Computed values

[r²SCAN] Ni2SnGe (Pmmn): bulk modulus B_0 = 137 GPa
[r²SCAN] Sr2MgIn3Sn4 (P-4m2): stiffness matrix element C11 = 50.5 GPa, stiffness matrix element C12 = 44.0 GPa, stiffness matrix element C13 = 31.3 GPa, stiffness matrix element C33 = 59.3 GPa, stiffness matrix element C44 = 5.5 GPa, stiffness matrix element C66 = 3.4 GPa
[HSE06] ordered In0.5Ga0.25Al0.25P (P3m1), under 4 GPa: calculated energy gap = 1.68 eV [observed: In0.5Ga0.25Al0.25P (alloy, F-43m) at ambient pressure: band gap = 2.25 eV (disordered alloy, at direct-indirect crossover composition)]
[r2SCAN+rVV10] C6H8N10 (P21/c): bulk modulus B_0 = 18 GPa
[r2SCAN+rVV10] BiBr4La3O4 (Pmm2): m*_DOS (electrons) = 1.2 m_e, effective conduction band density of states (300 K) = 3.3e+19 per cm³, E_CB2 − E_CB1 = 0.42 eV, hole eff. mass = 3.2 m_e, m_h* (DOS) = 3.3 m_e, hole effective density of states (Nv) at 300 K = 1.5e+20 per cm³
[r2SCAN+rVV10] Ba2Ca2Rh (C2/m): stiffness matrix element C44 = 11.9 GPa, stiffness matrix element C55 = 4.6 GPa, stiffness matrix element C66 = 11.8 GPa, stiffness matrix element C15 = 3.4 GPa, stiffness matrix element C25 = 2.2 GPa, stiffness matrix element C35 = -1.8 GPa
[r2SCAN+rVV10] BeCs2S4Si (Fddd): hole mass along the a-axis = 1.0 m_e, effective hole mass parallel to b = 1.8 m_e
[r²SCAN] M'-europium orthotantalate: phonon free energy at 50 K = 65 meV per atom, phonon free energy at 100 K = 63 meV per atom, phonon free energy at 200 K = 53 meV per atom, phonon free energy at 298 K = 36 meV per atom, phonon free energy at 600 K = -54 meV per atom, phonon free energy at 1000 K = -228 meV per atom
[r2SCAN+rVV10] VO(PO4) (P4/n), (001) surface, ending in O over 4 O: cleavage energy = 26.2 meV/Å², average surface stress (f_xx + f_yy)/2 (positive in tension) = 0.1 N/m
[r²SCAN] LaOSb (I4/mmm): maximum ρλ over the transport axes = 285 ×10⁻¹⁶ Ω m²
[r²SCAN] CaRhIn (Pnma): unscreened Drude plasma energy = 4.35 eV, unscreened plasma energy (minimum over polarisation directions) = 4.03 eV, lowest bulk plasmon energy = 10.83 eV, plasmonic FOM (−Re ε/Im ε) at 633 nm = 0.51, solar absorptivity of the opaque material = 37 %, visible light transmission (VLT) through a 10 nm film = 29 %
[r2SCAN+rVV10] La5SSb4 (I4/m): hyperbolic window width = 0.00 eV, interband ε_2 averaged over 800–2500 nm = 2.6
[r²SCAN] La2Pd4GaP3 (P-4m2): absorption cross section per particle volume (C_abs/V) for a small sphere immersed in water, 400 to 700 nm = 19 μm²/μm³, absorption cross section per particle volume (C_abs/V) for a small sphere immersed in water, 700 to 1350 nm = 8.5 μm²/μm³
[r²SCAN] Al3Ca2Zn (Cm), (20-1) surface plane, Ca-terminated, with Al and Al beneath: WF = 2.96 eV
[r²SCAN] Ba4Zn3 (R-3m): total magnetic moment per atom = 0.02 μ_B/atom
[r²SCAN] Hf3In5 (Pmmm): density = 10.63 g/cm³, average nearest-neighbor distance = 3.033 Å, a = 4.276 Å, b = 4.502 Å, c-axis length = 9.006 Å, mean bond length between the In site and its 12 nearest neighbours = 3.134 Å
[r²SCAN] GaGeMn2Rh4 (R-3m): magnitude of e²qQ/h at the Ga site = 0.476 MHz, highest-frequency Ga NQR line = 0.238 MHz, principal EFG component V_zz at the Ge site = -0.58 ×10²¹ V/m², EFG asymmetry parameter η at the Ge site = 0.00, magnitude of e²qQ/h at the Ge site = 2.74 MHz, highest-frequency Ge NQR line = 0.457 MHz
[r2SCAN+rVV10] glassy Hf0.5Y0.33Zr0.17OxNy (N/(N+O) = 0.22) (remark: a learned potential made the glass): optical dielectric constant = 5.02, static dielectric constant = 23.4
[r²SCAN] low-temperature argyrodite Ag9GaSe6: conduction-band effective mass = 0.09 m_e
[r²SCAN] Ge7Si25 (P1), (110) surface, ending in Ge4Si4 over GeSi7 and, on the other side, ending in Ge2Si6 over 8 Si: average surface energy = 1.36 J/m2, empty surface state depth below E_C = 0.73 eV, average of the principal surface stresses (mean of both faces, tension positive) = 0.9 N/m
[GW (G0W0@r2SCAN)] α-lithium aluminate (R-3m): calculated energy gap = 10.10 eV
[r²SCAN] Nb2PdRuSn2 (I-42d), (101) surface plane, terminated by a half-occupied layer of NbSn, with Pd beneath, from the bulk band edges: surface ionization potential (IP) = 4.79 eV
[r²SCAN] AgGa2Sc3 (P4/mmm): a = 3.358 Å, c-axis length = 10.16 Å, density = 5.536 g/cm³, average nearest-neighbor distance = 2.901 Å
[r²SCAN] Hf2ZnB2 (Cmmm): optical reflectivity R at 450 nm = 45 %, optical reflectivity R at 550 nm = 45 %, optical reflectivity R at 633 nm = 44 %, optical reflectivity R at 650 nm = 44 %